Simulation summary

| Compound | Symmetry | System | Method | Result |
|---|---|---|---|---|
| SrW2O6 | C2/m | (111) face, terminated by 2 O, with W beneath | r2SCAN+U | energy of occupied surface states above the valence band maximum 0.24 eV; half the trace of the surface stress tensor (tensile positive) 1.2 N/m |
| FeRuP2 | Imm2 | - | r2SCAN meta-GGA | theoretical bandgap 0.00 eV |